orthorhombic Cs$_3$Bi (space group Cmcm, No. 63) was studied in GGA-PBE, where its V/N equals 64.8 A^3/atom.